DFT results

Q: What does r2SCAN+U give for VCaF6 [Fm-3m] (remark: the magnetic order is undecided)?
A: The net moment is 0.12 μB/atom.

Q: What does HSE06 give for AgSr2LiSb2 [P-6m2]?
A: The calculated band gap is 0.86 eV.

Q: What does PBEsol+DMFT at 600 K with a fixed double counting give for Ni9H [I4/mmm] (double counting: fixed, kelvin: 600)?
A: The magnetic ions' share of the states at the poorer edge of the gap by DMFT, taken as 0 if there is no gap or a wide band sets it is 0.0 %.

Q: What does r2SCAN+U give for Co5O8 [R-3m]?
A: The volume is 9.9 Å³/atom.

Task: estimate the PBEsol result for ScAl3O6 [R3] (remark: doubtful).
Answer: hole mass (harmonic mean over directions) 1.023 m_e

Q: What does phonons alone in r2SCAN, at 300 K give for MgAl2Si2 [P-3m1]?
A: The mean free path of electrons at 300 K in r2SCAN is 12.0 nm.

Task: estimate the r2SCAN result for SnPtBa [P-6m2].
Answer: density 8.28 g/cm³, cohesive energy 4.50 eV/atom and states at Fermi level 0.866 per eV per atom

Q: What does r2SCAN+U give for Li3V5O8 [R-3m] (remark: the magnetic order is undecided)?
A: The largest atomic moment is 2.04 μB, the magnetisation is 0.16 T and the lead of parallel spins over the best other order is -126 meV per magnetic atom.